First-principles data

GGA-PBEsol predicts that ordered Hf₀.₅Zr₀.₅O₂ in P2₁/m, No. 11 has a unit cell volume (12 atoms) of 131.3 Å³.
HSE06 predicts that orthorhombic GaCuSeTe in I2₁2₁2₁, No. 24 has a unit cell volume of 397.8 Å³ and a number of formula units Z of 4.
SevenNet-0 (machine-learned potential) predicts that monoclinic ordered ScTiNi₄Al₀.₅Ga₁.₅ in Cm, No. 8 has a unit cell volume (32 atoms) of 447.2 Å³ and a volume per atom of 13.97 Å³.
PET-OMAD-S (machine-learned potential) predicts that monoclinic In₄P₃As in Cm, No. 8 has a unit cell volume of 417.3 Å³, a number of formula units Z of 2 and a volume per atom of 26.08 Å³.
r²SCAN predicts that Nd2(HPO3)3·H2O in P21/c has a unit cell volume of 948.8 Å³, a number of formula units Z of 4 and a volume per atom of 11.86 Å³.
r²SCAN predicts that monoclinic PbPdNa₂ in C2/m, No. 12 has a unit cell volume of 408.6 Å³, a number of atoms in the cell of 16 and a volume per atom of 25.54 Å³.
GGA-PBEsol predicts that monoclinic CdZn₃LaNaP₄ in Pm, No. 6 has a unit cell volume (Z = 1) of 198.3 Å³.
r2SCAN+U+rVV10 predicts that orthorhombic AlNi₂BiO₆ in Pnma, No. 62 has a unit cell volume of 446.0 Å³ and a number of atoms in the cell of 40.
r²SCAN gives monoclinic ScCd₂NaSe₃S in Cm, No. 8 a unit cell volume (Z = 2) of 456.7 Å³.
r2SCAN+D4 gives cubic AgI in Fm-3m, No. 225 a unit cell volume (8 atoms) of 225.1 Å³.
BLYP gives orthorhombic VOCl in Pmmn, No. 59 (remark: it relaxed far from the starting structure) a unit cell volume of 175.9 Å³ and a number of atoms in the cell of 6.
r²SCAN gives tetragonal Co₂GdGe₂ in I4/mmm, No. 139 (remark: not the ground state) a unit cell volume of 157.5 Å³ and a number of atoms in the cell of 10.
rVV10 predicts that monoclinic BiSb₃S₄Te₂ in Cm, No. 8 has a unit cell volume (20 atoms) of 567.1 Å³.
vdW-DF3-opt2 gives cubic Ga₄P₃Bi in P-43m, No. 215 a unit cell volume of 184.5 Å³, a number of formula units Z of 1 and a volume per atom of 23.07 Å³.
r²SCAN gives orthorhombic FeMn₄Ge in Cmmm, No. 65 a unit cell volume of 160.1 Å³ and a number of atoms in the cell of 12.
r²SCAN gives CrRu3 in P63/mmc a unit cell volume of 209.0 Å³ and a number of formula units Z of 4.